PET-OMAD-S (machine-learned potential) predicts that In2Al3Ga3N2As6 [No. 5] has a volume of the unit cell of 658.0 Å³ and a number of atoms in the cell of 32.
DFT (PBEsol) predicts that PdPtB [No. 10] has a volume of the unit cell of 75.88 Å³ and a number of formula units Z of 2.